Q: What does DFT-r2SCAN give for VCr₂CdO₆ in R3, rhombohedral (R3 order with 100% unlike pairs)?
A: The magnetic moment is 0.70 μB per atom.

Task: estimate the r²SCAN+U+rVV10 result for V2Cl3F in C2/m.
Answer: magnetic moment 0.00 μB per atom

Task: estimate the DFT-HSE06 result for GaMnCuS₃ in P1, triclinic (spins 90° spiral).
Answer: magnetic moment 0.00 μB per atom

Q: What does r²SCAN+U give for V₃O₇P in R3m, rhombohedral?
A: The magnetic moment is 0.55 μB per atom.

Q: What does DFT-HSE06 give for NaBeSb in P63/mmc?
A: The magnetic moment is 0.00 μB per atom.

Q: What does DFT-r2SCAN give for InLaO₃ in C2/m, monoclinic?
A: The magnetic moment is 0.00 μB per atom.

Task: estimate the r²SCAN+SOC result for Mn₃Ti₂Y in P4/mmm, tetragonal (remark: doubtful).
Answer: magnetic moment 0.87 μB per atom

Q: What does DFT-r2SCAN give for Cu₃Ni in R3̄m, rhombohedral?
A: The magnetic moment is 0.00 μB per atom.